Simulation summary

crystal; symmetry; theory; result
tetragonal Ta2Se8I; I422; DFT-PBE; "volume of the unit cell 1244 Å³; number of formula units Z 4"
orthorhombic ScZrTe3; Imm2; DFT-r2SCAN; volume of the unit cell (10 atoms) 293.4 Å³